Ti$_{2}$Nb$_{3}$Ru$_{5}$ in P4/mmm, no. 123 by vdW-DF3-opt1 => formation energy per atom -0.4 eV per atom
YCr$_{0.25}$Mn$_{0.75}$O$_{3}$ in Pnma, no. 62, configurationally random alloy by r2SCAN+U => formation energy per atom -3.1 eV per atom
YSc5Al4 in P4/mmm by r2SCAN => formation energy per atom -0.4 eV per atom
xenotime YPO$_{4}$ by optB86b-vdW => formation energy per atom -3.2 eV per atom
SrCaTe$_{6}$ in P-4, no. 81 by LDA => formation energy per atom -0.8 eV per atom
rock-salt AgCl in Fm-3m, no. 225 by r2SCAN => formation energy per atom -0.6 eV per atom [experiment: formation enthalpy = -127 kJ/mol (cubic, 298 K)]
MnGa$_{2}$S$_{4}$ in I-4, no. 82 by AM05 (remark: doubtful: it includes the strain energy of another functional's geometry) => formation energy per atom -0.6 eV per atom
MgScTi$_{2}$CN$_{3}$ in R3m, no. 160 by r2SCAN => formation energy per atom -1.5 eV per atom
FeAl in R-3m by r2SCAN => formation energy per atom -0.2 eV per atom [experiment: FeAl (B2, Pm-3m): formation enthalpy = -50 kJ/mol]
CaPdAuGe in P4/nmm, no. 129 by r2SCAN => formation energy per atom -0.7 eV per atom
TiO2 in I41/amd by SevenNet-0+D3(BJ) (machine-learned potential) => formation energy per atom -2.9 eV per atom [experiment: TiO2 (phase not stated): formation enthalpy = -218 kcal/mol (298 K)]
Ag2Al2SeS3 in C2/m by PBEsol => formation energy per atom -0.6 eV per atom
Ba$_{2}$Zn$_{2}$SiSn in P-6m2, no. 187 by LAK (remark: doubtful: it includes the strain energy of another functional's geometry) => formation energy per atom -0.4 eV per atom
BaMgPd$_{2}$In$_{2}$ in P-3m1, no. 164 by r2SCAN => formation energy per atom -0.6 eV per atom
Sc4ZnC2Bi in P-6m2 by r2SCAN => formation energy per atom -0.6 eV per atom
zinc-blende BP by PET-MAD (a learned potential that was trained on r2SCAN), at its own relaxed structure and not DFT's => formation energy per atom -0.5 eV per atom [experiment: formation enthalpy = -27.6 kcal/mol, or -0.598 eV/atom (cubic, 298 K)]